Simulation summary

At the r²SCAN level, tetragonal BaPd2SbP (I4/mmm, No. 139) shows a mean Ba Bader volume of 24.8 Å³, a mean Pd Bader volume of 20.5 Å³, a mean Sb Bader volume of 26.2 Å³ and a mean P Bader volume of 19.1 Å³.
According to r2SCAN+U+rVV10, monoclinic KTlFeBr5 (C2/c, No. 15) has a mean K Bader volume of 23.1 Å³, a mean Tl Bader volume of 35.1 Å³, a mean Fe Bader volume of 12.2 Å³ and a mean Br Bader volume of 40.3 Å³.
According to r²SCAN, rhombohedral NaZn4P3 (R-3m, No. 166) has a mean Na Bader volume of 9.3 Å³, a mean Zn Bader volume of 14.5 Å³ and a mean P Bader volume of 26.8 Å³.
At the r2SCAN+rVV10 level, trigonal Rb3As2Cl9 (P-3m1, No. 164) shows a mean Rb Bader volume of 28.1 Å³, a mean As Bader volume of 13.7 Å³ and a mean Cl Bader volume of 30.5 Å³.